Simulation summary

According to r2SCAN+rVV10 with HSE06 band edges, an Au(111)/LaGaO₃(120) stack has an n-SBH of 3.09 eV.

At the HSE06 with spin–orbit coupling level, hole carriers in NaSr₂IO₆ (space group P2₁/c, no. 14) (remark: The holes are so heavy that they may hop rather than move in bands, which the calculation assumes) shows a Seebeck coefficient at 300 K and a carrier concentration of 1e+18 cm⁻³ of 770 uV/K, a Seebeck coefficient at 300 K and a carrier concentration of 1e+19 cm⁻³ of 571 uV/K, a Seebeck coefficient at 300 K and a carrier concentration of 1e+20 cm⁻³ of 374 uV/K and a Seebeck coefficient at 300 K and a carrier concentration of 1e+21 cm⁻³ of 182 uV/K.

According to r²SCAN, Co₃NiSi₈ (space group Pm3̄m, no. 221) (evaluated at temperature T = 300 K) has a size of cubic forces relative to harmonic forces in per cent for classical thermal motion of 15, a percent of heat-carrying phonon scattering due to four-phonon processes of 4 and a percentage of lattice thermal conductivity from wave-like tunnelling of 2.

According to r²SCAN, MgTi₂Ir₂ (space group P4/mbm, no. 127) has a bulk elastic modulus of 175 GPa.

According to HSE, the (001) surface of Ca(H2PO4)2·H2O (space group P-1) (ending in H over H and O, from the bulk band edges) has an E_vac − E_CBM of 0.95 eV.

According to r2SCAN with HSE06's shift, Al₀.₆₂Si₀.₂₁B₀.₁₇O₀.₆₉N₀.₆₁ glass (remark: a learned potential made the glass) has a calculated Tauc gap of 4.900 eV and a n at 633 nm of 1.846.

At the r²SCAN level, Ba₃Ag₂Au (space group Cmmm, no. 65) shows a position of the reflectivity dip of 630 nm and a reflectivity at the dip wavelength of 25 %.

According to r²SCAN, Cu₂Ga₃Al (space group P4̄m2, no. 115) (remark: metallic, and in good metals electrons carry most of the heat) has a K/μ of 2.29, a longitudinal elastic wave velocity (v_l) of 4.90 km s⁻¹, a transverse acoustic velocity of 2.58 km s⁻¹, a Debye-averaged speed of sound of 2.88 km s⁻¹, a θ_D of 342 K and a κ_ph,min of 0.89 W/mK.

According to r²SCAN, ScAu₅ (space group C2/m, no. 12) has a closest Au–Au contact distance of 2.87 angstrom and a d_NN(Sc–Au) of 2.90 angstrom.

According to a dielectric-dependent hybrid with spin–orbit coupling, the SrTiO₃/KTaO₃ heterojunction on a (001) SrTiO₃ substrate (remark: this method failed a lab check: barrier for electrons) has a conduction band discontinuity ΔE_c (positive if higher in the second layer) of -0.121 eV.

At the r2SCAN+U level, the (001) surface of NiFeO(PO4) (space group Pnma) (ending in 2 O over Fe, from the bulk band edges) shows a surface IP of 6.98 eV.

At the MACE-MPA-0 (machine-learned potential) level, Hf₂Zr₂SO₅ (space group P1, no. 1) shows a bulk elastic modulus of 123 GPa.

According to r²SCAN, a random alloy of Mg0.867Pt0.133S (space group Fm-3m) has an E_form of -1.42 eV per atom.

At the GGA-PBEsol level, InScCu₂O₂Te₂ (space group P4mm, no. 99) (at a pressure of 5 GPa) shows a lowest ω_opt(Γ) (< 0 if imaginary) of 57.84 cm^-1.

According to r²SCAN, BaCuScS₃ (space group Cmcm, no. 63) has an a-axis hole effective mass of 0.43 m_e, a m_h* along c of 1.2 m_e and a m_h* along b of 2.4 m_e.

According to r²SCAN, Cu₂SiTe₂Se (space group Cmc2₁, no. 36) has an rms atomic displacement of copper per Cartesian direction at 0 K of 0.052 angstrom, an rms atomic displacement of silicon per Cartesian direction at 0 K of 0.051 angstrom, an rms atomic displacement of tellurium per Cartesian direction at 0 K of 0.039 angstrom and an rms atomic displacement of selenium per Cartesian direction at 0 K of 0.043 angstrom.